formula & symmetry & theory & result \\
\hline
cubic ZrSb & #198 & r2SCAN & unit cell volume 182.7 Å³; number of formula units Z 4 \\
tetragonal Cu$_3$SiTe$_4$ & #121 & r2SCAN+rVV10 & unit cell volume 404.0 Å³; number of atoms in the cell 16; volume per atom 25.25 Å³ \\
monoclinic FeNiP & #6 & PBE & unit cell volume (9 atoms) 99.52 Å³ \\
In8N7As & Cm & PBE & unit cell volume (Z = 2) 558.3 Å³; volume per atom 17.45 Å³ \\
tetragonal Be$_{12}$Ta & #139 & PBEsol & unit cell volume (26 atoms) 224.5 Å³ \\
gillespite (BaFeSi$_4$O$_{10}$) & - & MS2 & unit cell volume 920.3 Å³; number of atoms in the cell 64 \\
trigonal HfTiVN$_3$ & #156 & RPBE & unit cell volume (6 atoms) 61.66 Å³ \\
hexagonal BaO (barium oxide) & #194 & PBEsol & unit cell volume (4 atoms) 96.43 Å³ \\
beta-tin & - & GFN1-xTB (tight binding) & unit cell volume 88.95 Å³; number of atoms in the cell 4 \\
HfAu2 & I4/mmm & PBEsol & unit cell volume (6 atoms) 107.5 Å³ \\
YAu2Al2 & I4/mmm & PBEsol & unit cell volume (Z = 2) 193.3 Å³; volume per atom 19.33 Å³ \\
monoclinic Pb$_2$Sn$_4$S$_4$TeSe & #8 & r2SCAN & unit cell volume 1430 Å³; number of atoms in the cell 48 \\
orthorhombic Pb$_3$S$_2$Te & #63 & r2SCAN+rVV10 & unit cell volume (24 atoms) 697.1 Å³ \\
cubic BaIrO$_3$ (barium iridate) & #221 & PBE & unit cell volume (5 atoms) 68.05 Å³ \\
orthorhombic SbOF (antimony(III) oxyfluoride) & #33 & r2SCAN+D3(BJ) & unit cell volume (Z = 4) 202.3 Å³ \\
Al12P9SbAs2 & Cm & PBE & unit cell volume 1054 Å³; number of atoms in the cell 48 \\